Computed values

Compound & Space group & Case & Functional & Remark & Result \\
\hline
Hg$_3$SeS$_2$ & Cmc2$_1$ & mobile electrons & r2SCAN+SOC & The undoped crystal's own electrons and holes change the coefficient by 10 μV/K or more up to 10¹⁸ per cm³ at 300 K, up to 10¹⁹ at 600 K and up to 10¹⁹ at 900 K, and the second set's often at heavier doping and lower temperature too. Those values hang on the gap, and on giving electrons and holes the same relaxation time. r2SCAN can close a real gap. HSE06 gives these bands a gap of 0.23 eV & Seebeck coefficient at 300 K (doping 1e+18 per cm³) -66 μV/K; Seebeck coefficient at 300 K (doping 1e+19 per cm³) -46 μV/K \\
Ba2YInS5 & Cmc21 & holes & r2SCAN+SOC & - & Seebeck coefficient at 300 K (doping 1e+18 per cm³) 539 μV/K; Seebeck coefficient at 300 K (doping 1e+19 per cm³) 344 μV/K; Seebeck coefficient at 300 K (doping 1e+20 per cm³) 170 μV/K; Seebeck coefficient at 300 K (doping 1e+21 per cm³) 72 μV/K \\
CaSn$_2$O$_5$ & P$\bar{1}$ & mobile electrons & HSE06+SOC & - & Seebeck coefficient at 300 K (doping 1e+18 per cm³) -351 μV/K; Seebeck coefficient at 300 K (doping 1e+19 per cm³) -167 μV/K; Seebeck coefficient at 300 K (doping 1e+20 per cm³) -47 μV/K \\
K$_4$CdAs$_2$ & R$\bar{3}$m & p-type transport & HSE06+SOC & - & Seebeck coefficient at 300 K (doping 1e+18 per cm³) 738 μV/K; Seebeck coefficient at 300 K (doping 1e+19 per cm³) 540 μV/K; Seebeck coefficient at 300 K (doping 1e+20 per cm³) 343 μV/K; Seebeck coefficient at 300 K (doping 1e+21 per cm³) 150 μV/K \\
BiCdSe$_2$I & C2/m & p-type transport & r2SCAN+SOC & The undoped crystal's own electrons and holes change the coefficient by 10 μV/K or more up to 10¹⁸ per cm³ at 900 K, and the second set's often at heavier doping and lower temperature too. Those values hang on the gap, and on giving electrons and holes the same relaxation time. r2SCAN usually makes a gap too narrow. HSE06 gives these bands a gap of 1.58 eV & Seebeck coefficient at 300 K (doping 1e+18 per cm³) 565 μV/K; Seebeck coefficient at 300 K (doping 1e+19 per cm³) 374 μV/K; Seebeck coefficient at 300 K (doping 1e+20 per cm³) 222 μV/K; Seebeck coefficient at 300 K (doping 1e+21 per cm³) 105 μV/K \\
Y3Cu3Sb4 & I-43d & holes & r2SCAN+SOC & The undoped crystal's own electrons and holes change the coefficient by 10 μV/K or more up to 10¹⁹ per cm³ at 600 K and up to 10²⁰ at 900 K, and the second set's often at heavier doping and lower temperature too. Those values, of which some even have their sign reversed, hang on the gap, and on giving electrons and holes the same relaxation time. r2SCAN usually makes a gap too narrow. HSE06 gives these bands a gap of 0.51 eV & Seebeck coefficient at 300 K (doping 1e+18 per cm³) 552 μV/K; Seebeck coefficient at 300 K (doping 1e+19 per cm³) 359 μV/K; Seebeck coefficient at 300 K (doping 1e+20 per cm³) 174 μV/K; Seebeck coefficient at 300 K (doping 1e+21 per cm³) 49 μV/K \\
BiMgO$_3$ & R3 & mobile electrons & HSE06+SOC & - & Seebeck coefficient at 300 K (doping 1e+18 per cm³) -506 μV/K; Seebeck coefficient at 300 K (doping 1e+19 per cm³) -310 μV/K; Seebeck coefficient at 300 K (doping 1e+20 per cm³) -134 μV/K; Seebeck coefficient at 300 K (doping 1e+21 per cm³) -37 μV/K \\
tetragonal lanthanum orthovanadate & - & p-type transport & r2SCAN+SOC & - & Seebeck coefficient at 300 K (doping 1e+18 per cm³) 754 μV/K; Seebeck coefficient at 300 K (doping 1e+19 per cm³) 556 μV/K; Seebeck coefficient at 300 K (doping 1e+20 per cm³) 359 μV/K; Seebeck coefficient at 300 K (doping 1e+21 per cm³) 168 μV/K \\
Sc$_2$OSe$_2$ & C2/m & mobile electrons & HSE06+SOC & - & Seebeck coefficient at 300 K (doping 1e+18 per cm³) -534 μV/K; Seebeck coefficient at 300 K (doping 1e+19 per cm³) -336 μV/K; Seebeck coefficient at 300 K (doping 1e+20 per cm³) -152 μV/K; Seebeck coefficient at 300 K (doping 1e+21 per cm³) -40 μV/K \\
Ca2GaTaO6 & P21/c & electrons & r2SCAN+SOC & - & Seebeck coefficient at 300 K (doping 1e+18 per cm³) -615 μV/K; Seebeck coefficient at 300 K (doping 1e+19 per cm³) -418 μV/K; Seebeck coefficient at 300 K (doping 1e+20 per cm³) -233 μV/K; Seebeck coefficient at 300 K (doping 1e+21 per cm³) -110 μV/K \\
Ba3AlP3 & Cmce & electrons & HSE06+SOC & - & Seebeck coefficient at 300 K (doping 1e+18 per cm³) -457 μV/K; Seebeck coefficient at 300 K (doping 1e+19 per cm³) -263 μV/K; Seebeck coefficient at 300 K (doping 1e+20 per cm³) -100 μV/K; Seebeck coefficient at 300 K (doping 1e+21 per cm³) -30 μV/K \\
AgInF4 & P21/c & electrons & HSE06+SOC & - & Seebeck coefficient at 300 K (doping 1e+18 per cm³) -398 μV/K; Seebeck coefficient at 300 K (doping 1e+19 per cm³) -208 μV/K; Seebeck coefficient at 300 K (doping 1e+20 per cm³) -65 μV/K \\
indium orthoniobate & Pnc2 & mobile electrons & r2SCAN+SOC & - & Seebeck coefficient at 300 K (doping 1e+18 per cm³) -737 μV/K; Seebeck coefficient at 300 K (doping 1e+19 per cm³) -539 μV/K; Seebeck coefficient at 300 K (doping 1e+20 per cm³) -343 μV/K; Seebeck coefficient at 300 K (doping 1e+21 per cm³) -162 μV/K \\
Li$_{14}$P$_2$O$_3$N$_6$ & P$\bar{3}$ & mobile electrons & r2SCAN+SOC & - & Seebeck coefficient at 300 K (doping 1e+18 per cm³) -442 μV/K; Seebeck coefficient at 300 K (doping 1e+19 per cm³) -250 μV/K; Seebeck coefficient at 300 K (doping 1e+20 per cm³) -109 μV/K; Seebeck coefficient at 300 K (doping 1e+21 per cm³) -62 μV/K \\
CaBi$_2$O$_4$ & C2/c & mobile electrons & r2SCAN+SOC & - & Seebeck coefficient at 300 K (doping 1e+18 per cm³) -563 μV/K; Seebeck coefficient at 300 K (doping 1e+19 per cm³) -367 μV/K; Seebeck coefficient at 300 K (doping 1e+20 per cm³) -188 μV/K; Seebeck coefficient at 300 K (doping 1e+21 per cm³) -52 μV/K \\
ordered In$_{0.25}$Ga$_{0.75}$N & Cm & p-type transport & HSE06+SOC & - & Seebeck coefficient at 300 K (doping 1e+18 per cm³) 522 μV/K; Seebeck coefficient at 300 K (doping 1e+19 per cm³) 327 μV/K; Seebeck coefficient at 300 K (doping 1e+20 per cm³) 159 μV/K; Seebeck coefficient at 300 K (doping 1e+21 per cm³) 82 μV/K \\
Ba$_2$ZnMoO$_6$ & Fm$\bar{3}$m & p-type transport & r2SCAN+SOC & - & Seebeck coefficient at 300 K (doping 1e+18 per cm³) 749 μV/K; Seebeck coefficient at 300 K (doping 1e+19 per cm³) 550 μV/K; Seebeck coefficient at 300 K (doping 1e+20 per cm³) 352 μV/K; Seebeck coefficient at 300 K (doping 1e+21 per cm³) 158 μV/K \\
AgCu$_2$PSe$_4$ & I$\bar{4}$2m & p-type transport & HSE06+SOC & - & Seebeck coefficient at 300 K (doping 1e+18 per cm³) 411 μV/K; Seebeck coefficient at 300 K (doping 1e+19 per cm³) 233 μV/K; Seebeck coefficient at 300 K (doping 1e+20 per cm³) 142 μV/K; Seebeck coefficient at 300 K (doping 1e+21 per cm³) 75 μV/K \\
GaF3 & Cmcm & holes & r2SCAN+SOC & The holes are so heavy that they may hop rather than move in bands, which the calculation assumes & Seebeck coefficient at 300 K (doping 1e+18 per cm³) 766 μV/K; Seebeck coefficient at 300 K (doping 1e+19 per cm³) 568 μV/K; Seebeck coefficient at 300 K (doping 1e+20 per cm³) 370 μV/K; Seebeck coefficient at 300 K (doping 1e+21 per cm³) 177 μV/K \\
CuTaS$_3$ & Pnma & p-type transport & r2SCAN+SOC & The undoped crystal's own electrons and holes change the coefficient by 10 μV/K or more up to 10¹⁹ per cm³ at 600 K and up to 10²⁰ at 900 K, and the second set's often at heavier doping and lower temperature too. Those values, of which some even have their sign reversed, hang on the gap, and on giving electrons and holes the same relaxation time. r2SCAN usually makes a gap too narrow & Seebeck coefficient at 300 K (doping 1e+18 per cm³) 632 μV/K; Seebeck coefficient at 300 K (doping 1e+19 per cm³) 434 μV/K; Seebeck coefficient at 300 K (doping 1e+20 per cm³) 242 μV/K; Seebeck coefficient at 300 K (doping 1e+21 per cm³) 87 μV/K \\
BiTeS & C2/m & electrons & r2SCAN+SOC & The undoped crystal's own electrons and holes change the coefficient by 10 μV/K or more up to 10²⁰ per cm³ at 300 K, up to 10²⁰ at 600 K and up to 10²⁰ at 900 K, and the second set's often at heavier doping and lower temperature too. Those values hang on the overlap, and on giving electrons and holes the same relaxation time. r2SCAN can close a real gap. HSE06 gives these bands no gap & Seebeck coefficient at 300 K (doping 1e+18 per cm³) -78 μV/K; Seebeck coefficient at 300 K (doping 1e+19 per cm³) -80 μV/K; Seebeck coefficient at 300 K (doping 1e+20 per cm³) -88 μV/K; Seebeck coefficient at 300 K (doping 1e+21 per cm³) -12 μV/K \\
Ba2CaB6O12 & R-3c & electrons & r2SCAN+SOC & - & Seebeck coefficient at 300 K (doping 1e+18 per cm³) -422 μV/K; Seebeck coefficient at 300 K (doping 1e+19 per cm³) -230 μV/K; Seebeck coefficient at 300 K (doping 1e+20 per cm³) -78 μV/K \\
Ba3Ca2Si2N6 & C2/c & holes & HSE06+SOC & - & Seebeck coefficient at 300 K (doping 1e+18 per cm³) 587 μV/K; Seebeck coefficient at 300 K (doping 1e+19 per cm³) 389 μV/K; Seebeck coefficient at 300 K (doping 1e+20 per cm³) 196 μV/K \\
post-titanite CaGe$_2$O$_5$ & - & p-type transport & r2SCAN+SOC & The holes are so heavy that they may hop rather than move in bands, which the calculation assumes & Seebeck coefficient at 300 K (doping 1e+18 per cm³) 796 μV/K; Seebeck coefficient at 300 K (doping 1e+19 per cm³) 598 μV/K; Seebeck coefficient at 300 K (doping 1e+20 per cm³) 400 μV/K; Seebeck coefficient at 300 K (doping 1e+21 per cm³) 205 μV/K \\